First-principles data

When Ta4RhFe3 (#123) is calculated with PBEsol+DMFT, the γ is 66.528 mJ/(mol K²). We ran PBEsol+DMFT on ScCrC2 (P4/nmm) and found that its γ is 6.760 mJ/(mol K²). We ran PBEsol+DMFT on Cr3Ge (#223) and found that its γ is 9.240 mJ/(mol K²). We ran PBEsol+DMFT on Nb2CoIrNi8 (#115) (1 + 1 superlattice) and found that its γ is 131.3 mJ/(mol K²). When LaRh2Si2 (#69) is calculated with PBEsol+DMFT, the γ is 7.245 mJ/(mol K²). When RuTiAl (#107) is calculated with PBEsol+DMFT, the γ is 17.856 mJ/(mol K²). When MoGeO2 (#166) (-1% uniaxial strain along [11-20]) is calculated with PBEsol+DMFT, the γ is 3.256 mJ/(mol K²). We ran PBEsol+DMFT on VW3Se8 (#25) (-0.5% biaxial strain in the (010) plane) and found that its γ is 8.59 mJ/(mol K²).